crystal, symmetry, system, theory, remark, result
NZP-type O24P6SrZr4, -, -, r²SCAN, -, electron mass (in the ab plane) 34 m_e; electron mass (along c) 6.2 m_e
orthorhombic CoFeHf, "Imma, no. 74", -, r2SCAN + SOC, -, spin magnetisation 0.81 T
tetragonal PPt5Ti, "P4/mmm, no. 123", -, r²SCAN, -, net magnetic moment 0.00 μB per atom
monoclinic CdNa2Te4Th, "P2/m, no. 10", -, GGA-PBEsol, -, formation energy -0.86 eV per atom
tetragonal Cr2Pd9Sb, "P4/mmm, no. 123", -, r²SCAN, -, formation energy -0.23 eV per atom
monoclinic CuP4(010) slab, "P2_1/c, no. 14", film 7.3 angstroms in thickness, HISS, doubtful: it includes the strain energy of another functional's geometry, surface energy 0.67 J/m²
monoclinic AgCl6Co2Tl, "C2/c, no. 15", -, r2SCAN+U+rVV10, -, net magnetic moment 0.00 μB per atom
Sr2IrGe2, C2/m, -, r²SCAN, -, states at Fermi level with spin-orbit coupling 0.47 per eV per atom
tetragonal Ag2GeMgS4, "I-4, no. 82", T = 300 K, r²SCAN, -, lattice thermal conductivity (a) 0.71 W/(m K); lattice thermal conductivity (b) 0.71 W/(m K); lattice thermal conductivity (c) 0.60 W/(m K)
trigonal AsBaHMg, "P3m1, no. 156", -, r²SCAN, -, hydrostatic bulk modulus 37.5 GPa
orthorhombic Al4La3Pd4, "Immm, no. 71", -, r²SCAN, -, mean Bader charge (La) 1.42 e; mean Bader charge (Pd) -2.13 e; mean Bader charge (Al) 1.07 e
PdCuIn2, Fm-3m, -, MACE-MPA-0 (machine-learned potential), -, lowest optical phonon at the zone centre (negative if imaginary) 66.54 cm⁻¹
trigonal Co3Fe2Ge, "P-3m1, no. 164", -, r²SCAN, -, shear modulus 108 GPa; Young's modulus 276 GPa; Poisson ratio 0.28; density 8.61 g/cm³; hydrostatic bulk modulus 206 GPa; universal anisotropy index 0.55
monoclinic CsS4TlW, "P2_1/m, no. 11", -, r2SCAN+rVV10, -, "electrons per atom (filled shells, Cs 5p) 6.0; band centre from the valence band top (filled shells, Cs 5p) -7.26 eV; electrons per atom (filled shells, Tl 6s) 1.9; band centre from the valence band top (filled shells, Tl 6s) -3.67 eV; electrons per atom (filled shells, Tl 6p) 0.9; electrons per atom (filled shells, W 5d) 4.6"
monoclinic AsBi2S2(010) slab, "C2/m, no. 12", film 8.1 angstroms in thickness, HSE06, -, surface energy 0.53 J/m²
orthorhombic Ir2Ti, "Cmmm, no. 65", -, r²SCAN, -, unscreened plasma energy of free electrons 5.21 eV; least unscreened plasma energy over polarisations 4.06 eV; lowest plasmon 13.03 eV; sunlight absorbed by an opaque piece 40 %; daylight through a 10 nm film 11 %; width of hyperbolic range 0.00 eV